According to r2SCAN+rVV10, Cs<sub>2</sub>K<sub>3</sub>AuP<sub>2</sub> (space group P6<sub>3</sub>/mmc) has a d<sub>NN</sub>(Au–P) of 2.38 Å, a d<sub>NN</sub>(K–Au) of 3.28 Å, a d<sub>NN</sub>(K–P) of 3.31 Å and a d<sub>NN</sub>(Cs–P) of 3.62 Å. According to r2SCAN+U, NiMnV<sub>2</sub>O<sub>7</sub> (space group C2) has a d<sub>NN</sub>(V–O) of 1.68 Å, a d<sub>NN</sub>(Ni–O) of 2.06 Å and a d<sub>NN</sub>(Mn–O) of 2.07 Å. At the r2SCAN level, Ti<sub>3</sub>IrSe<sub>6</sub> (space group R-3) shows a d<sub>NN</sub>(Ir–Se) of 2.53 Å and a d<sub>NN</sub>(Ti–Se) of 2.56 Å. According to r2SCAN+rVV10, Ba3In2As4 (space group C2/c) has a d<sub>NN</sub>(In–As) of 2.65 Å and a d<sub>NN</sub>(Ba–As) of 3.21 Å. According to r2SCAN+rVV10, C<sub>6</sub>H<sub>6</sub>O<sub>3</sub> (space group P-1) has a d<sub>NN</sub>(H–O) of 0.99 Å, a d<sub>NN</sub>(C–H) of 1.08 Å and a d<sub>NN</sub>(C–O) of 1.25 Å. At the r2SCAN+rVV10 level, manganese disulfide (space group Pmn2<sub>1</sub>) shows a d<sub>NN</sub>(Mn–S) of 2.33 Å. According to r2SCAN, ordered Ba<sub>0.5</sub>Sr<sub>0.5</sub>Pt<sub>2</sub>Sn (space group P-6m2) has a d<sub>NN</sub>(Pt–Sn) of 2.70 Å, a d<sub>NN</sub>(Sr–Pt) of 3.15 Å and a d<sub>NN</sub>(Ba–Pt) of 3.34 Å. According to r2SCAN+U, AgPbFeF<sub>6</sub> (space group P4<sub>2</sub>nm) has a d<sub>NN</sub>(Fe–F) of 1.94 Å, a d<sub>NN</sub>(Ag–F) of 2.39 Å and a d<sub>NN</sub>(Pb–F) of 2.41 Å. At the r2SCAN level, Y3ZnGe2 (space group Pnma) shows a d<sub>NN</sub>(Zn–Ge) of 2.54 Å, a d<sub>NN</sub>(Y–Zn) of 2.85 Å and a d<sub>NN</sub>(Y–Ge) of 2.93 Å. At the r2SCAN+rVV10 level, CsAgInBr<sub>6</sub> (space group C2) shows a d<sub>NN</sub>(Ag–Br) of 2.60 Å, a d<sub>NN</sub>(In–Br) of 2.61 Å and a d<sub>NN</sub>(Cs–Br) of 3.54 Å. According to r2SCAN+rVV10, LaYTeS (space group R3m) has a d<sub>NN</sub>(Y–S) of 2.79 Å, a d<sub>NN</sub>(La–S) of 2.87 Å and a d<sub>NN</sub>(Y–Te) of 3.14 Å. According to r2SCAN, V<sub>5</sub>S<sub>4</sub> (space group I4/m) has a d<sub>NN</sub>(V–S) of 2.37 Å. According to r2SCAN, FePd<sub>12</sub>Al<sub>3</sub> (space group P4/mmm) has a d<sub>NN</sub>(Fe–Pd) of 2.72 Å, a d<sub>NN</sub>(Pd–Al) of 2.72 Å and a Pd–Pd nearest-neighbor distance of 2.72 Å. According to r2SCAN+rVV10, MnGeTe<sub>4</sub> (space group P2/m) has a d<sub>NN</sub>(Mn–Te) of 2.69 Å and a d<sub>NN</sub>(Ge–Te) of 2.80 Å. According to r2SCAN, GaPuF<sub>6</sub> (space group R-3m) has a d<sub>NN</sub>(Ga–F) of 1.89 Å and a d<sub>NN</sub>(Pu–F) of 2.29 Å. According to r2SCAN+U, MnScO<sub>3</sub> (space group P2<sub>1</sub>/c) has a d<sub>NN</sub>(Mn–O) of 1.89 Å and a d<sub>NN</sub>(Sc–O) of 2.05 Å.